First-principles data

When MgFeCrO4 [Imma, No. 74] (at 600 K) is calculated with r2SCAN+U, the cubic forces at classical thermal displacements percent of harmonic is 21, the four phonon percent of heat carrying phonons scattering is 7 and the tunnelling percent of conductivity is 5.

When ZnTiNb2O8 [C2/c, No. 15] (gap: G0W0) is calculated with the Bethe-Salpeter equation (on r2SCAN's bands, from G0W0's gap), the calculated photon energy of the first bright exciton (counted from G0W0's gap) is 4.23 eV.

When Nb2WSe4S2 [P3m1, No. 156] is calculated with HSE06, the sizes of the largest moments within atomic spheres (Nb) is 0.55 μB.

When 9R Cu is calculated with r²SCAN, the elastic constant (C11) is 251 GPa, the elastic constant (C12) is 140 GPa, the elastic constant (C13) is 101 GPa, the elastic constant (C33) is 288 GPa, the elastic constant (C44) is 46.6 GPa and the elastic constant (C14) is 8.6 GPa.

When a (010) surface slab of Au6Ag5Sn (about 9 Å thick ({11-20} on the underlying hexagonal axes), with Pd for the outermost Ag) is calculated with HSE12, the calculated band gap is 0.00 eV.

When Rb2Mg3S4 [Ibam, No. 72] is calculated with HSE06, the calculated band gap is 4.31 eV.

We ran r²SCAN on ZrMo6S8 [R-3, No. 148] and found that its mean electron effective mass is 1.20 m_e.

When an antimony-for-tin substitution in KTP-type KSnO(PO4) (site 4a at 0.25 0.75 0.8) is calculated with r2SCAN with HSE06 band edges, the transition level above valence band (+1/-1) is 4.06 eV and the transition level below conduction band (+1/-1) is 1.12 eV.

When Sc3InO [Imma, No. 74] is calculated with r²SCAN, the electrons per atom (filled shells, O 2p) is 4.9 and the band centre from the Fermi level (filled shells, O 2p) is -6.82 eV.

When KZnBe3F9 [P-6c2, No. 188] is calculated with r²SCAN, the nearest neighbours (Be–F) is 1.53 Å, the nearest neighbours (Zn–F) is 2.02 Å and the nearest neighbours (K–F) is 2.71 Å.

When a free-standing 2D crystal of Na2UI6 [R-3, No. 148] (2 layers) is calculated with r2SCAN+D3(BJ) (remark: doubtful: the reference from which the result counts may be unsound), the cleavage energy is 0.03 J/m2.

We ran PBEsol on Y6MoO12 [R-3, No. 148] (remark: without LO-TO splitting) and found that its highest zone-center phonon frequency is 747 cm-1.

When ZrMn2Cd3 [P4/mmm, No. 123] is calculated with optB88-vdW, the net magnetic moment is 0.00 μB/atom.

We ran HSE06+SOC on negative charge carriers (e⁻) in Bi4In2S9 [P-3c1, No. 165] and found that its Seebeck coefficient at 300 K (doping 1e+18 per cm³) is -375 μV/K, its Seebeck coefficient at 300 K (doping 1e+19 per cm³) is -187 μV/K, its Seebeck coefficient at 300 K (doping 1e+20 per cm³) is -56 μV/K and its Seebeck coefficient at 300 K (doping 1e+21 per cm³) is -40 μV/K.

When In3GaF6 [Fmmm] is calculated with r2SCAN+SOC (remark: The undoped crystal's own electrons and holes change the coefficient by 10 μV/K or more up to 10¹⁸ per cm³ at 900 K, and the second set's often at heavier doping and lower temperature too. Those values hang on the gap, and on giving electrons and holes the same relaxation time. r2SCAN usually makes a gap too narrow. HSE06 gives these bands a gap of 1.83 eV), the undoped Seebeck coefficient (a, 900 K) is -431 μV/K, the undoped Seebeck coefficient (b, 900 K) is 501 μV/K and the undoped Seebeck coefficient (c, 900 K) is -456 μV/K.

We ran r2SCAN+SOC on TiFePd2 [P4/mmm, No. 123] and found that its orbital moments (spins along c, Pd) is 0.009 μB, its orbital moments (spins along a, Ti) is -0.011 μB and its orbital moments (spins along a, Pd) is 0.012 μB.

We ran r²SCAN on Sr3Pd7Cu2 [R-3m, No. 166] and found that its calculated band gap is 0.00 eV.

We ran r2SCAN+rVV10 on C12H24Si3 [Fdd2] and found that its shear modulus is 4.0 GPa, its Young's modulus is 10.4 GPa, its Poisson ratio is 0.30, its density is 1.05 g/cm³, its hydrostatic bulk modulus is 8.4 GPa and its universal anisotropy index is 0.69.

When Ti2WAl [Fm-3m, No. 225] is calculated with MS2, the density of states within about 0.2 eV of the Fermi level is 0.670 states/eV per atom and the mean Fermi velocity is 3.268 10⁵ m/s.

When BaTi4Se8 [R-3m, No. 166] is calculated with r2SCAN+rVV10, the states at the Fermi level is 0.55 per eV per atom.

When a lithium-for-zinc substitution in Mg3ZnO4 [Cmmm, No. 65] is calculated with DD-RSH-CAM (remark: further charges may be stable), the transition level above valence band (+1/-1) is 1.35 eV and the transition level below conduction band (+1/-1) is 5.79 eV.

We ran r²SCAN on SrCa4Mg [P4/mmm, No. 123] and found that its density of states within about 0.2 eV of the Fermi level is 1.054 states/eV per atom, its shear modulus (Hill average) is 7.22 GPa, its Young's modulus (Hill average) is 19.15 GPa, its elastic constant C11 is 27.73 GPa, its elastic constant C12 is 10.72 GPa and its elastic constant C13 is 17.62 GPa.

When SrCuTeF [P4/nmm, No. 129] is calculated with r²SCAN, the energy above hull is 11 meV/atom, the cohesive energy is 4.33 eV/atom, the density is 5.98 g/cm³ and the formation energy with spin-orbit coupling is -2.111 eV/atom.

When interstitial carbon in a-ZrO (atomic ratio Zr:O = 33.3:66.7) is calculated with HSE06 (remark: this method missed its lab check; a learned potential made the glass), the standard deviation over sites of the vertical level above valence band (charge +3 to +4) is 0.95 eV, the standard deviation over sites of the vertical level above valence band (charge +3 to +2) is 0.33 eV, the standard deviation over sites of the vertical level above valence band (charge +1 to +2) is 0.70 eV, the standard deviation over sites of the vertical level above valence band (charge +1 to 0) is 0.39 eV, the standard deviation over sites of the vertical level above valence band (charge 0 to +1) is 0.54 eV and the standard deviation over sites of the vertical level above valence band (charge -1 to 0) is 0.34 eV.